r2SCAN gives tetragonal In₂Pt₉Mo in P4/mmm a shortest Mo–Pt bond length of 2.74 Å, a nearest-neighbour Pt–Pt distance of 2.74 Å and a shortest Pt–In bond length of 2.82 Å.
r2SCAN+rVV10 predicts that the 121Sb Mössbauer spectrum of La6SbP2Te3 in C2/m has a Sb Mössbauer shift δ (w.r.t. InSb) of 1.14 mm/s, an antimony nuclear quadrupole coupling e²Qq of -1.06 mm/s, an electric field gradient Vzz at Sb of 2.42 ×10²¹ V/m² and a ηQ(Sb) of 0.22.
r2SCAN+rVV10 predicts that amorphous Ta63Ti37 oxide (remark: a learned potential made the glass) has an electronic dielectric constant εel of 4.59 and a static dielectric constant of 21.5.
r2SCAN gives orthorhombic Sr₂Ba₂NaB₃N₆ in Fmmm a ΔEf of -1.22 eV/atom.
r2SCANh gives hexagonal BiCu₆Ca₆SbP₄ in P-6 a D_calc of 4.88 g/cm^3 and a ΔE vs. competing phases of 48 meV atom⁻¹.
r2SCAN predicts that rhombohedral Zn₁₂AgCu₆ in R-3 has a mean Bader effective charge QB of Cu of -0.16 e, a mean Bader effective charge QB of Ag of -0.39 e and a mean Bader effective charge QB of Zn of 0.11 e.
r2SCAN+rVV10 predicts that CrTi2S6 in C2/m has a site-projected magnetic moment of Cr of 2.45 Bohr magnetons and a site-projected magnetic moment of Ti of 0.06 Bohr magnetons.
r2SCAN with HSE06's shift gives amorphous As₀.₁₄Se₀.₈₆ (remark: a learned potential made the glass; this method failed a lab check: Tauc gap, between like materials) a calculated Tauc gap of 1.481 eV.
r2SCAN + SOC predicts that electron carriers in monoclinic GaBa₂GeN in P2₁/m (remark: The undoped crystal's own electrons and holes change the coefficient by 10 μV/K or more up to 10¹⁹ per cm³ at 300 K, up to 10²⁰ at 600 K and up to 10²⁰ at 900 K, and the second set's often at heavier doping and lower temperature too. Those values, of which some even have their sign reversed, hang on the gap, and on giving electrons and holes the same relaxation time. r2SCAN usually makes a gap too narrow. HSE06 gives these bands a gap of 0.37 eV) has a Seebeck coefficient at 600 K and a carrier concentration of 1e+18 cm⁻³ of 74 μV K⁻¹, a Seebeck coefficient at 600 K and a carrier concentration of 1e+19 cm⁻³ of 29 μV K⁻¹, a Seebeck coefficient at 600 K and a carrier concentration of 1e+20 cm⁻³ of -154 μV K⁻¹ and a Seebeck coefficient at 600 K and a carrier concentration of 1e+21 cm⁻³ of -59 μV K⁻¹.
r2SCAN+U predicts that triclinic CoRaF₆ in P-1 has a volume per atom of 14.1 Å³/atom.
r2SCAN+rVV10 predicts that triclinic C₂₆H₂₂Bi₂Br₆S₄ in P-1 has a B/G of 1.86, a longitudinal elastic wave velocity (vl) of 2.74 km/s, a shear-wave speed cs of 1.53 km/s, an average speed of sound of 1.70 km/s, a Debye temperature TD of 213 K and a glass limit of κ_lat of 0.57 W/m-K.
rev-vdW-DF2 gives cubic AlCdIrTi in F-43m (remark: doubtful: it includes the strain energy of another functional's geometry) a ΔEf of -0.40 eV/atom.
r2SCAN gives hexagonal Pb₃La₅Sb in P6₃/mcm an optical dielectric constant (real part, 633 nm) of 8.5 and an absorptive part ε2 of the complex permittivity for 633 nm light of 18.
r2SCAN+rVV10 gives the (001) surface of Ba2ZnSe3 in Pnma a γ_surf of 0.56 J/m2.
r2SCAN predicts that MgTi2Sn in P4/mmm has a free-carrier plasma frequency of 2.49 eV, a vF,rms of 2.72 ×10⁵ m/s, a ρ0λ product of 24.4 ×10⁻¹⁶ Ω m², a lowest plasma frequency ωp of 2.32 eV, a maximum plasma energy ħω_p of 2.80 eV and a resistivity × MFP along the best axis of 17.1 ×10⁻¹⁶ Ω m².
r2SCAN + SOC predicts that electron carriers in orthorhombic Ti₃HfSr₄O₁₂ in Cmmm has a maximum power factor divided by relaxation time at 300 K of 7.3 ×10¹⁰ W/(m K² s), a maximum power factor divided by relaxation time at 600 K of 17 ×10¹⁰ W/(m K² s) and a maximum power factor divided by relaxation time at 900 K of 36 ×10¹⁰ W/(m K² s).